First-principles data

crystal & space group & functional & result \\
\hline
Co4NiPt & Pmmm & r²SCAN & mean Bader atomic volume of cobalt 10.5 Å³; mean Bader atomic volume of nickel 11.1 Å³; mean Bader atomic volume of platinum 16.6 Å³ \\
cubic InHfAu$_{2}$ & Fm-3m, No. 225 & r²SCAN & mean Bader atomic volume of gold 22.8 Å³; mean Bader atomic volume of hafnium 13.9 Å³; mean Bader atomic volume of indium 16.9 Å³ \\
tetragonal AlAsO$_{4}$ (aluminum arsenate) & I-4, No. 82 & r²SCAN & mean Bader atomic volume of aluminum 3.6 Å³; mean Bader atomic volume of arsenic 7.6 Å³; mean Bader atomic volume of oxygen 19.6 Å³ \\
ZrTeO5 & C2/c & r²SCAN & mean Bader atomic volume of zirconium 10.1 Å³; mean Bader atomic volume of tellurium 8.3 Å³; mean Bader atomic volume of oxygen 14.0 Å³ \\
triclinic K$_{2}$CsB$_{4}$PO$_{10}$ & P-1, No. 2 & r²SCAN & mean Bader atomic volume of cesium 35.5 Å³; mean Bader atomic volume of potassium 20.1 Å³; mean Bader atomic volume of boron 1.4 Å³; mean Bader atomic volume of phosphorus 2.9 Å³; mean Bader atomic volume of oxygen 16.3 Å³ \\
trigonal MgYLiCl$_{6}$ & P-31c, No. 163 & r²SCAN & mean Bader atomic volume of lithium 4.2 Å³; mean Bader atomic volume of yttrium 13.9 Å³; mean Bader atomic volume of magnesium 5.5 Å³; mean Bader atomic volume of chlorine 31.8 Å³ \\
tetragonal PdTa$_{2}$Hf$_{2}$ & I4/mmm, No. 139 & r²SCAN & mean Bader atomic volume of hafnium 15.6 Å³; mean Bader atomic volume of tantalum 19.8 Å³; mean Bader atomic volume of palladium 22.4 Å³ \\
Cs2CN2 & Immm & r2SCAN+rVV10 & mean Bader atomic volume of cesium 37.8 Å³; mean Bader atomic volume of carbon 6.2 Å³; mean Bader atomic volume of nitrogen 22.6 Å³ \\
Ba3Zr2O7 & I4/mmm & r²SCAN & mean Bader atomic volume of barium 23.7 Å³; mean Bader atomic volume of zirconium 9.8 Å³; mean Bader atomic volume of oxygen 14.6 Å³ \\
rhombohedral AuAg$_{2}$MgY$_{4}$ & R-3m, No. 166 & r²SCAN & mean Bader atomic volume of yttrium 18.0 Å³; mean Bader atomic volume of magnesium 17.5 Å³; mean Bader atomic volume of silver 35.5 Å³; mean Bader atomic volume of gold 34.9 Å³ \\
tetragonal Cu$_{4}$Ca$_{2}$AsP$_{3}$ & P-4m2, No. 115 & r²SCAN & mean Bader atomic volume of calcium 13.0 Å³; mean Bader atomic volume of copper 13.3 Å³; mean Bader atomic volume of arsenic 19.9 Å³; mean Bader atomic volume of phosphorus 20.8 Å³ \\
trigonal Zn$_{2}$Au$_{2}$CaSr & P-3m1, No. 164 & r²SCAN & mean Bader atomic volume of strontium 20.2 Å³; mean Bader atomic volume of calcium 13.7 Å³; mean Bader atomic volume of gold 32.9 Å³; mean Bader atomic volume of zinc 20.4 Å³ \\
monoclinic U$_{2}$(C$_{2}$O$_{4}$)F$_{6}$·2H$_{2}$O & C2/c, No. 15 & r2SCAN+U & mean Bader atomic volume of uranium 15.3 Å³; mean Bader atomic volume of hydrogen 1.8 Å³; mean Bader atomic volume of carbon 5.2 Å³; mean Bader atomic volume of oxygen 16.1 Å³; mean Bader atomic volume of fluorine 13.3 Å³ \\
cubic HfCa$_{6}$O$_{8}$ & Fm-3m, No. 225 & r²SCAN & mean Bader atomic volume of calcium 11.9 Å³; mean Bader atomic volume of hafnium 9.8 Å³; mean Bader atomic volume of oxygen 16.7 Å³ \\
monoclinic Sn$_{3}$Au$_{8}$La$_{3}$ & C2/m, No. 12 & r²SCAN & mean Bader atomic volume of lanthanum 22.1 Å³; mean Bader atomic volume of gold 24.0 Å³; mean Bader atomic volume of tin 21.0 Å³ \\
orthorhombic MoCs$_{2}$IO$_{4}$F$_{5}$ & Cmc2$_{1}$, No. 36 & r²SCAN & mean Bader atomic volume of cesium 36.4 Å³; mean Bader atomic volume of molybdenum 8.8 Å³; mean Bader atomic volume of iodine 14.9 Å³; mean Bader atomic volume of oxygen 16.8 Å³; mean Bader atomic volume of fluorine 16.5 Å³ \\
K3RuCl6 & P21/c & r2SCAN+rVV10 & mean Bader atomic volume of potassium 20.9 Å³; mean Bader atomic volume of ruthenium 13.5 Å³; mean Bader atomic volume of chlorine 32.2 Å³ \\
C7H9NOS & P21/c & r2SCAN+rVV10 & mean Bader atomic volume of carbon 10.9 Å³; mean Bader atomic volume of hydrogen 6.0 Å³; mean Bader atomic volume of oxygen 17.2 Å³; mean Bader atomic volume of nitrogen 16.5 Å³; mean Bader atomic volume of sulfur 14.7 Å³ \\
orthorhombic AuMgSc & Pnma, No. 62 & r²SCAN & mean Bader atomic volume of scandium 11.9 Å³; mean Bader atomic volume of magnesium 7.3 Å³; mean Bader atomic volume of gold 40.0 Å³ \\
rhombohedral Hf$_{2}$GeSb & R3m, No. 160 & r²SCAN & mean Bader atomic volume of hafnium 15.6 Å³; mean Bader atomic volume of germanium 25.6 Å³; mean Bader atomic volume of antimony 31.4 Å³ \\
trigonal ScMgSe$_{2}$ & P-3m1, No. 164 & r²SCAN & mean Bader atomic volume of magnesium 6.0 Å³; mean Bader atomic volume of scandium 11.6 Å³; mean Bader atomic volume of selenium 32.0 Å³ \\
cubic cesium tin bromide & Pm-3m, No. 221 & r2SCAN+rVV10 & mean Bader atomic volume of cesium 43.7 Å³; mean Bader atomic volume of tin 21.8 Å³; mean Bader atomic volume of bromine 41.8 Å³ \\
triclinic Ti$_{3}$MgLa$_{2}$Sr$_{2}$O$_{12}$ & P1, No. 1 & r²SCAN & mean Bader atomic volume of strontium 15.3 Å³; mean Bader atomic volume of lanthanum 17.6 Å³; mean Bader atomic volume of magnesium 4.3 Å³; mean Bader atomic volume of titanium 6.7 Å³; mean Bader atomic volume of oxygen 12.6 Å³ \\
La2AgGa2 & C2/m & r²SCAN & mean Bader atomic volume of lanthanum 25.2 Å³; mean Bader atomic volume of silver 24.8 Å³; mean Bader atomic volume of gallium 26.2 Å³ \\